Within HSEsol, Mg2HfZr7Zn2 (space group I4mm) is found to have a unit-cell volume of 512.7 Å³ and a number of formula units Z of 2. Within DFT (r2SCAN), trigonal SrGe3Si4 (space group P-3m1) is found to have a unit-cell volume of 359.7 Å³, a number of formula units Z of 2 and a volume per atom of 22.48 Å³. rhombohedral RhAlO3 (space group R-3) was studied in DFT (r2SCAN), where its volume of the conventional unit cell (hexagonal axes, Z = 6) equals 288.6 Å³. orthorhombic SnCaS3 (space group Cmcm) was studied in PET-MAD-S 1.6 (machine-learned potential), where its cell volume equals 434.7 Å³ and its number of formula units Z equals 4. Within DFT (r2SCAN), PdPtZn10 (space group C2/m) is found to have a unit cell volume (24 atoms) of 334.0 Å³ and a volume per atom of 13.92 Å³. monoclinic InKCs2F4 (space group Cm) was studied in hybrid DFT (HSE06), where its unit-cell volume (Z = 2) equals 413.0 Å³. orthorhombic AuRh2Mg3 (space group Cmmm) was studied in r2SCAN+rVV10, where its unit cell volume equals 183.1 Å³, its number of formula units Z equals 2 and its volume per atom equals 15.26 Å³. Within r2SCAN+D3(BJ)-ATM, Zr3N4 (space group I-43d) is found to have a unit cell volume (28 atoms) of 440.4 Å³. Within DFT (r2SCAN), cubic Co7Fe (space group Fm-3m) is found to have a unit cell volume of 349.9 Å³ and a number of formula units Z of 4. Within r2SCAN+rVV10, ringwoodite (magnesium orthosilicate) is found to have a unit-cell volume of 520.8 Å³, a number of atoms in the cell of 56 and a volume per atom of 9.300 Å³. Within DFT (r2SCAN), KScHfTiO6 (space group F-43m) is found to have a conventional cell volume of 495.1 Å³ and a number of atoms in the cell of 40. cubic RhAgZnH6 (space group F-43m) was studied in PET-OMAD-S (machine-learned potential), where its unit-cell volume equals 281.6 Å³, its number of atoms in the cell equals 36 and its volume per atom equals 7.822 Å³. Within DFT (r2SCAN), orthorhombic Zn2Pt2Ti (space group Cmmm) is found to have a volume of the unit cell of 146.0 Å³ and a number of atoms in the cell of 10. Within DFT (PBEsol), tetragonal ZrHfMg2O6 (space group P4/mmm) is found to have a unit cell volume (10 atoms) of 133.3 Å³. Within DFT (r2SCAN), cubic AlTi2Li (space group Fm-3m) is found to have a cell volume V of 261.0 Å³ and a number of formula units Z of 4. orthorhombic Zr12CsSi12Te7Se5I (space group Amm2) was studied in r2SCAN+rVV10, where its unit cell volume equals 3388 Å³ and its number of atoms in the cell equals 152. Within DFT (r2SCAN), Ni2Sb (space group R-3m) is found to have a cell volume V (hexagonal axes, Z = 9) of 396.1 Å³. B5As4P (space group I-4) was studied in DFT (r2SCAN), where its volume of the conventional unit cell (20 atoms) equals 265.0 Å³ and its volume per atom equals 13.25 Å³. Within HISS, orthorhombic In4AuLiSr2 (space group Amm2) is found to have a cell volume (Z = 2) of 416.6 Å³ and a volume per atom of 26.04 Å³. HfV3Si4 (space group Pm) was studied in rev-vdW-DF2, where its volume of the conventional unit cell equals 113.2 Å³, its number of formula units Z equals 1 and its volume per atom equals 14.15 Å³. Within hybrid DFT (HSE06), orthorhombic Ir5Si (space group Cmmm) is found to have a unit cell volume (12 atoms) of 164.8 Å³ and a volume per atom of 13.74 Å³. C40 NbSi2 (space group P6422) was studied in DFT (PBEsol), where its unit cell volume (Z = 3) equals 129.4 Å³. Within r2SCAN+U, triclinic Sn3MnCsO8 (space group P1) is found to have a volume of the conventional unit cell of 177.6 Å³ and a number of atoms in the cell of 13. Within rVV10, Co3BN3 (space group P4/mmm) (remark: not the ground state; doubtful) is found to have a unit cell volume of 64.02 Å³ and a number of formula units Z of 1. Within DFT (r2SCAN), rhombohedral BiOsBa2O6 (space group R-3) (remark: not the ground state) is found to have a volume of the unit cell (hexagonal axes, 30 atoms) of 461.6 Å³. Within DFT (PBEsol), tetragonal Ni9Fe7 (space group I4/mmm) (remark: not the ground state; doubtful: it relaxed to a cell whose proportions differ from the given one's by over 8%) is found to have a unit cell volume of 340.1 Å³ and a number of atoms in the cell of 32. Li3Ni2Fe3O8 (space group Immm) was studied in r2SCAN+U, where its unit cell volume equals 282.9 Å³ and its number of formula units Z equals 2. monoclinic InGa3As3Sb (space group Cm) was studied in DFT (r2SCAN), where its unit-cell volume equals 411.2 Å³ and its number of atoms in the cell equals 16. Co2GeSi (space group P21) was studied in DFT (r2SCAN), where its unit cell volume equals 90.00 Å³ and its number of formula units Z equals 2. tetragonal Mg2Ca7SrBa2 (space group I4mm) was studied in DFT (PBEsol), where its volume of the unit cell equals 985.3 Å³ and its number of formula units Z equals 2. Within DFT (r2SCAN), monoclinic SmLiO2 (space group P21/c) is found to have a unit cell volume (16 atoms) of 188.8 Å³. Within DFT (PBE), FeSi-type ruthenium monosilicide (space group P213) is found to have a unit-cell volume (Z = 4) of 106.1 Å³.